Ba₂CaPd₃Bi₄ (P4̄m2) was studied in r2SCAN+rVV10, where its D(EF) with spin-orbit interaction equals 0.42 per eV per atom.
Within r²SCAN, SrPt₂InSn (P2₁/m) is found to have a D(EF) with spin-orbit interaction of 0.47 per eV per atom.
Within r2SCAN+rVV10, TaNbCSe₂ (P3m1) is found to have a D(EF) with spin-orbit interaction of 0.18 per eV per atom.
Within r²SCAN, NiPtZn (Cm) is found to have a D(EF) with spin-orbit interaction of 0.49 per eV per atom and an atomisation energy per atom including spin-orbit effects of 4.07 eV atom⁻¹.
MgPd2Sn (P4/mmm) was studied in r²SCAN, where its D(EF) with spin-orbit interaction equals 0.32 per eV per atom.
Within r2SCAN+rVV10, Sr2La4Bi3N2 (I4/mmm) is found to have a D(EF) with spin-orbit interaction of 0.30 per eV per atom.
Within r²SCAN, ZrPdAuAl (P6₃mc) is found to have a D(EF) with spin-orbit interaction of 0.62 per eV per atom.
Within r²SCAN, Sr₃Ni₆Sb₄As₂ (Immm) is found to have a D(EF) with spin-orbit interaction of 0.51 per eV per atom.
Within r2SCAN+rVV10, VTe2 (C2/m) is found to have a D(EF) with spin-orbit interaction of 0.48 per eV per atom.
Y2SnSb (Cmcm) was studied in r2SCAN+rVV10, where its D(EF) with spin-orbit interaction equals 0.35 per eV per atom.
Within r2SCAN+rVV10, NiAuBi₄ (C2/c) is found to have a D(EF) with spin-orbit interaction of 0.57 per eV per atom.
Within r²SCAN, Hf₂CrAl (P4/mmm) is found to have a D(EF) with spin-orbit interaction of 0.62 per eV per atom and an atomisation energy per atom including spin-orbit effects of 4.92 eV atom⁻¹.